First-principles data

Calculations on Sr(OH)2 in Pnma with optB88-vdW yield a volume of the unit cell of 233.0 Å³, a number of formula units Z of 4 and a volume per atom of 11.65 Å³. With HISS+SOC, we obtain for TiPTe in No. 71 a volume of the unit cell of 218.2 Å³, a number of formula units Z of 4 and a volume per atom of 18.19 Å³. With PET-OMat-S (machine-learned potential), we obtain for In2Ga2AlSb5 in No. 160 a volume of the unit cell (hexagonal axes) of 980.3 Å³ and a number of formula units Z of 3. Calculations on TiNiSi-type MnCoGe with r2SCAN+rVV10 yield a volume of the unit cell (Z = 4) of 153.9 Å³ and a volume per atom of 12.83 Å³. Calculations on ZnNi9O10 in No. 2 with r2SCAN+U yield a volume of the unit cell of 184.2 Å³ and a number of formula units Z of 1. With rev-vdW-DF2, we obtain for Ca2RhPt3 in R-3m a volume of the unit cell (hexagonal axes) of 330.4 Å³ and a number of atoms in the cell of 18. Calculations on Ba3Au4Ge4 in No. 71 with r²SCAN yield a volume of the unit cell of 563.6 Å³ and a number of atoms in the cell of 22. Calculations on TlPu3O9 in No. 2 with r2SCAN+U yield a volume of the unit cell (Z = 2) of 444.9 Å³ and a volume per atom of 17.11 Å³. Calculations on V5Pd in No. 65 with MACE-MPA-0 (machine-learned potential) yield a volume of the unit cell of 163.2 Å³ and a number of atoms in the cell of 12. Calculations on MnRh3Sb4 in No. 53 with r2SCAN+rVV10 yield a volume of the unit cell (Z = 2) of 309.9 Å³ and a volume per atom of 19.37 Å³. Calculations on Cd4Te3Se in No. 215 with PET-OMAD-S (machine-learned potential) yield a volume of the unit cell of 261.4 Å³, a number of formula units Z of 1 and a volume per atom of 32.67 Å³. Calculations on antiperovskite Mn3SnN in Pm-3m with GGA-PBEsol yield a volume of the unit cell (5 atoms) of 55.58 Å³. Calculations on cubic Na3Sb in Fm-3m with revM06 yield a volume of the unit cell (Z = 4) of 405.8 Å³. With PW91, we obtain for Ir a volume of the unit cell (4 atoms) of 58.17 Å³ and a volume per atom of 14.54 Å³. Calculations on WMoCSi in No. 156 with MACE-MPA-0 (machine-learned potential) yield a volume of the unit cell of 49.89 Å³ and a number of formula units Z of 1. Calculations on Bi2ZnO2F4 in No. 14 with HSE yield a volume of the unit cell of 489.2 Å³ and a number of formula units Z of 4. Calculations on YSi2TaO8 in No. 119 with SG4 yield a volume of the unit cell of 263.6 Å³ and a number of formula units Z of 2. Calculations on NiCu8Ga6 in No. 148 with r²SCAN yield a volume of the unit cell (hexagonal axes) of 615.0 Å³ and a number of formula units Z of 3. With HISS+SOC, we obtain for VPd in No. 123 a volume of the unit cell of 27.42 Å³, a number of formula units Z of 1 and a volume per atom of 13.71 Å³. Calculations on HfOI2 in No. 8 with r2SCAN+D3(BJ) yield a volume of the unit cell of 191.8 Å³ and a number of formula units Z of 2. With GGA-PBEsol, we obtain for CdZn2Se3 in No. 156 a volume of the unit cell of 145.1 Å³ and a number of formula units Z of 1. Calculations on InGaAl2Sb4 in R3m with AM05 yield a volume of the unit cell (hexagonal axes) of 739.4 Å³ and a number of formula units Z of 3. Calculations on alpha-quartz SiO2 in No. 154 with r²SCAN yield a volume of the unit cell (Z = 3) of 113.5 Å³ and a volume per atom of 12.61 Å³. With PBE+D3(BJ), we obtain for ordered GaSe0.75S0.25 in No. 156 a volume of the unit cell of 190.0 Å³ and a number of atoms in the cell of 8. With GGA-PBEsol, we obtain for ScInS2 in R-3m a volume of the unit cell (hexagonal axes, Z = 3) of 259.3 Å³ and a volume per atom of 21.61 Å³. Calculations on orthorhombic PdS2 with optB86b-vdW yield a volume of the unit cell of 229.2 Å³ and a number of formula units Z of 4. With GGA-PBE, we obtain for BeSiAs2 in No. 160 a volume of the unit cell (hexagonal axes) of 232.5 Å³ and a number of formula units Z of 3. With r²SCAN, we obtain for FePdPt14 in No. 38 a volume of the unit cell (32 atoms) of 485.4 Å³ and a volume per atom of 15.17 Å³. Calculations on La2Pd3PtZn4 in No. 115 with r²SCAN yield a volume of the unit cell of 192.7 Å³, a number of formula units Z of 1 and a volume per atom of 19.27 Å³. With GGA-PBEsol, we obtain for Cu2ScAlSe4 in No. 121 a volume of the unit cell (16 atoms) of 357.5 Å³ and a volume per atom of 22.35 Å³. With revPBE, we obtain for YNiAl2 in Cmcm a volume of the unit cell (16 atoms) of 292.0 Å³. With HISS, we obtain for Nb3Pt4 in I4/mmm a volume of the unit cell of 227.9 Å³, a number of atoms in the cell of 14 and a volume per atom of 16.28 Å³.